{"compound": "Ta6Ni7", "space_group": "R-3m", "system": "(0001) surface", "method": "r2SCAN+rVV10", "specific surface energy [J/m^2]": 2.79}
{"compound": "FeGa", "space_group": "P6/mmm", "method": "DFT (r2SCAN)", "enthalpy of formation [eV atom⁻¹]": -0.10}